Simulation summary

According to r2SCAN, Fe5Pd6Au [No. 71] has a magnetic moment of 18.07 μB/formula unit.